Computed values

r2SCAN predicts that YMgAlS4 (No. 74) has an electron effective mass of 0.37 m₀.
r2SCAN predicts that Ce2CmN3 (No. 71) has an E_form (SOC) of -1.657 eV/atom and a DOS at the Fermi level (SOC included) of 0.62 per eV per atom.